Calculated properties

a photovoltaic cell's simulation (drift-diffusion, with HSE06's gap and AMSET on r²SCAN's bands) gives NaBa3Sc2InAs2O5 [I-4m2, No. 119] (light: sun, lifetime: 1, gap: HSE06, bands: semilocal) a η_cell under solar irradiation of 15.3 %, an open-circuit photovoltage under sunlight of 0.89 V, a short-circuit current per unit incident power under solar illumination of 230 mA/W and a fill factor (FF) under sunlight of 74 %.
r²SCAN+rVV10 predicts that a hexagonal Hf(0001)/hexagonal Er(0001) stack has an ideal work of separation (W_sep) of 3.07 J/m2, a minimum distance across the interface d_min of 3.04 Å and a Φ(Hf) − Φ(Er) of 1.28 eV.
rVV10 gives a neutral W vacancy (site 3 of 3) in NbW3S6Se2 [P3m1] (48-atom cell) a density of states N(E) averaged over approximately EF ± 0.4 eV of 0.378 states/eV per atom.
r²SCAN gives the (311) surface of Nowotny–Juza lithium zinc nitride (outermost layer Li, subsurface N and, on the other side, outermost layer Zn, subsurface N) a surface energy γ̄ (mean of top and bottom surfaces) of 1.61 J/m2 and a directionally averaged mean tensile surface stress f of -0.6 N/m.
r²SCAN+U gives NiMnSc2O6 [P21/c] (at 600 K) a phonon thermal conductivity of 2.9 W/(m K), an isotopically pure κph of 2.9 W/(m K), a phonon thermal conductivity for a grain size of 100 nm of 2.6 W/(m K), a thermal diffusivity of the lattice of 0.76 mm²/s, a volumetric heat capacity at constant volume of 3.88 MJ/(m³ K) and a heat-capacity-weighted anharmonic linewidth (% of frequency) of 5.7.
r²SCAN predicts that WB2 (tungsten diboride) [Pmmn, No. 59] has a mean atoms-in-molecules (AIM) basin volume for W of 12.9 Å³ and a mean atoms-in-molecules (AIM) basin volume for B of 7.9 Å³.
r²SCAN+U gives the strontium nickel fluoride SrNiF6 [R-3m, No. 166] a principal EFG component Vzz at the Sr site of -1.69 ×10²¹ V/m², a Sr-site field-gradient asymmetry parameter of 0.00, a size of the Sr NMR quadrupolar coupling CQ of 12.5 MHz, a highest zero-field quadrupole resonance frequency of the Sr nuclei of 2.08 MHz, a principal EFG component Vzz at the Ni site of 0.75 ×10²¹ V/m² and a Ni-site field-gradient asymmetry parameter of 0.00.
r²SCAN+rVV10 predicts that the cesium samarium copper selenide CsSm2CuSe4 [Cmcm, No. 63] has a bulk modulus of 50 GPa.